DFT results

Within r2SCAN0, BOF (I-4) is found to have a total magnetic moment of 0.00 μB/formula unit.
Within PBE+U, Ba2CrSbO6 (Fm-3m) is found to have a total magnetic moment of 0.00 μB/formula unit.
K2TiO2(O2) (C2/c) was studied in r²SCAN, where its total magnetic moment equals 0.00 μB/formula unit.
Mg3TeSe2 (Cc) was studied in r²SCAN, where its total magnetic moment equals 0.00 μB/formula unit.
Within r2SCAN+rVV10, LaNbV2Se5 (P4/nbm) is found to have a total magnetic moment of 0.00 μB/formula unit.
CuZn2GaTe4 (I-42m) was studied in HSE, where its total magnetic moment equals 0.00 μB/formula unit.
EuRhGa (P4/nmm) was studied in PBEsol+SOC (remark: another spin order may be lower), where its total magnetic moment equals 7.00 μB/formula unit.
NbRuCo4 (F-43m) was studied in LDA (VWN), where its total magnetic moment equals 4.97 μB/formula unit.
RbCrCl3 (C2/c) was studied in r2SCAN+U+rVV10, where its total magnetic moment equals 0.00 μB/formula unit.
Within r2SCANh, Pb2ZnWO6 (C2) is found to have a total magnetic moment of 0.00 μB/formula unit.
Within r²SCAN, CsSc2TaO6 (R-3) is found to have a total magnetic moment of 0.00 μB/formula unit.
Ta3VCrN5 (R3m) was studied in HSE (remark: another spin order may be lower), where its total magnetic moment equals 4.37 μB/formula unit.
Within GGA-PBEsol, NbMoGa6 (P4/mmm) (remark: the magnetic order is undecided) is found to have a total magnetic moment of 0.46 μB/formula unit.
Within GGA-PBEsol, Co6TiSiGe5 (P6mm) is found to have a total magnetic moment of 0.30 μB/formula unit.
Within optB86b-vdW, IrSeI (C2/m) is found to have a total magnetic moment of 0.00 μB/formula unit.
Within r²SCAN, MnCo15 (Pm-3m) (remark: another spin order may be lower) is found to have a total magnetic moment of 32.00 μB/formula unit.